Computed values

C9H11AlO2Se (P-1) / r2SCAN+rVV10 / elastic tensor component C11: 17.3 GPa / elastic tensor component C12: 9.2 GPa / elastic tensor component C13: 7.5 GPa / elastic tensor component C22: 14.7 GPa / elastic tensor component C23: 5.4 GPa / elastic tensor component C33: 17.1 GPa
Sc2SnO2 (I4/mmm) / r2SCAN / elastic tensor component C11: 167 GPa / elastic tensor component C12: 76.8 GPa / elastic tensor component C13: 30.5 GPa / elastic tensor component C33: 130 GPa / elastic tensor component C44: 11.5 GPa / elastic tensor component C66: 85.1 GPa
Br11Nb4Rb (Pmma) / r2SCAN+rVV10 / elastic tensor component C11: 82.0 GPa / elastic tensor component C12: 24.2 GPa / elastic tensor component C13: 15.4 GPa / elastic tensor component C22: 78.5 GPa / elastic tensor component C23: 9.1 GPa / elastic tensor component C33: 36.0 GPa
AuGeTe (Pmn21) / r2SCAN+rVV10 / elastic tensor component C44: 10.0 GPa / elastic tensor component C55: 20.2 GPa / elastic tensor component C66: 10.4 GPa
CoGe4Ni (R-3m) / r2SCAN / elastic tensor component C11: 194 GPa / elastic tensor component C12: 101 GPa / elastic tensor component C13: 95.7 GPa / elastic tensor component C33: 202 GPa / elastic tensor component C44: 44.1 GPa / elastic tensor component C14: -5.4 GPa
C9H11ClN4 (P-1) / r2SCAN+rVV10 / elastic tensor component C45: -0.1 GPa / elastic tensor component C46: -0.9 GPa / elastic tensor component C56: -0.2 GPa
ClLa3O8Si2 (C2/c) / r2SCAN / elastic tensor component C11: 147 GPa / elastic tensor component C12: 72.7 GPa / elastic tensor component C13: 90.1 GPa / elastic tensor component C22: 182 GPa / elastic tensor component C23: 77.0 GPa / elastic tensor component C33: 186 GPa
CaPO3 (P21/c) / r2SCAN / elastic tensor component C11: 122 GPa / elastic tensor component C12: 14.9 GPa / elastic tensor component C13: 14.4 GPa / elastic tensor component C22: 32.4 GPa / elastic tensor component C23: 31.9 GPa / elastic tensor component C33: 70.5 GPa
C3BiH9 (P-1) / r2SCAN+rVV10 / elastic tensor component C11: 18.5 GPa / elastic tensor component C12: 3.2 GPa / elastic tensor component C13: 4.5 GPa / elastic tensor component C22: 12.8 GPa / elastic tensor component C23: 8.7 GPa / elastic tensor component C33: 10.5 GPa
Co10Ga5Mn4Ti (R-3m) / r2SCAN / elastic tensor component C11: 347 GPa / elastic tensor component C12: 117 GPa / elastic tensor component C13: 89.4 GPa / elastic tensor component C33: 379 GPa / elastic tensor component C44: 84.1 GPa / elastic tensor component C14: -46.6 GPa
Ni(NH3)2C2O4 (C2/c) / r2SCAN+U+rVV10 / elastic tensor component C11: 35.7 GPa / elastic tensor component C12: 19.0 GPa / elastic tensor component C13: 19.4 GPa / elastic tensor component C22: 36.0 GPa / elastic tensor component C23: 31.6 GPa / elastic tensor component C33: 51.5 GPa
Bi8Te3 (R-3m) / r2SCAN+rVV10 / elastic tensor component C11: 77.3 GPa / elastic tensor component C12: 23.2 GPa / elastic tensor component C13: 24.9 GPa / elastic tensor component C33: 36.9 GPa / elastic tensor component C44: 24.7 GPa / elastic tensor component C14: -14.2 GPa
GaLa3Sn6 (Cmmm) / r2SCAN / elastic tensor component C11: 104 GPa / elastic tensor component C12: 40.3 GPa / elastic tensor component C13: 40.5 GPa / elastic tensor component C22: 63.0 GPa / elastic tensor component C23: 44.6 GPa / elastic tensor component C33: 92.2 GPa
triclinic copper tungstate / r2SCAN / elastic tensor component C44: 78.0 GPa / elastic tensor component C55: 56.5 GPa / elastic tensor component C66: 74.6 GPa / elastic tensor component C14: -6.2 GPa / elastic tensor component C15: -54.6 GPa / elastic tensor component C16: -38.0 GPa
CrHfMo (Imma) / r2SCAN / elastic tensor component C11: 242 GPa / elastic tensor component C12: 118 GPa / elastic tensor component C13: 95.8 GPa / elastic tensor component C22: 302 GPa / elastic tensor component C23: 128 GPa / elastic tensor component C33: 194 GPa
Bi3La10Te3 (P-62m) / r2SCAN+rVV10 / elastic tensor component C11: 103 GPa / elastic tensor component C12: 46.2 GPa / elastic tensor component C13: 27.8 GPa / elastic tensor component C33: 104 GPa / elastic tensor component C44: 25.4 GPa
Ni2S3Ta (P21/m) / r2SCAN+rVV10 / elastic tensor component C44: 58.0 GPa / elastic tensor component C55: 30.6 GPa / elastic tensor component C66: 24.2 GPa / elastic tensor component C15: 11.6 GPa / elastic tensor component C25: 16.9 GPa / elastic tensor component C35: 43.7 GPa
Al3La2Zn2 (C2/m) / r2SCAN / elastic tensor component C11: 136 GPa / elastic tensor component C12: 39.8 GPa / elastic tensor component C13: 24.7 GPa / elastic tensor component C22: 126 GPa / elastic tensor component C23: 25.9 GPa / elastic tensor component C33: 123 GPa
As3Mg4NaO12 (I-42d) / r2SCAN / elastic tensor component C11: 222 GPa / elastic tensor component C12: 85.4 GPa / elastic tensor component C13: 85.0 GPa / elastic tensor component C33: 158 GPa / elastic tensor component C44: 73.7 GPa / elastic tensor component C66: 69.9 GPa
CuC4N10H10Br2 (P-1) / r2SCAN+rVV10 / elastic tensor component C45: 1.5 GPa / elastic tensor component C46: 3.4 GPa / elastic tensor component C56: -3.0 GPa
LiO6SbW (Pbcn) / r2SCAN / elastic tensor component C44: 69.0 GPa / elastic tensor component C55: 72.8 GPa / elastic tensor component C66: 40.8 GPa
NiTe4Ti2 (C2/m) / r2SCAN / elastic tensor component C46: 8.4 GPa
BiCaClO2 (P21/m) / r2SCAN / elastic tensor component C11: 58.0 GPa / elastic tensor component C12: 36.1 GPa / elastic tensor component C13: 26.7 GPa / elastic tensor component C22: 105 GPa / elastic tensor component C23: 48.4 GPa / elastic tensor component C33: 98.0 GPa
Al4TiY (F-43m) / r2SCAN / elastic tensor component C11: 200 GPa / elastic tensor component C12: 44.9 GPa / elastic tensor component C44: 64.6 GPa